When SrMg₅Sb₄ (space group P3̄m1) is calculated with r²SCAN+rVV10, the vibrational entropy (50 K) is 49 J/(mol K), the vibrational entropy (100 K) is 138 J/(mol K), the vibrational entropy (200 K) is 276 J/(mol K), the vibrational entropy (298 K) is 368 J/(mol K), the vibrational entropy (600 K) is 538 J/(mol K) and the vibrational entropy (1000 K) is 664 J/(mol K).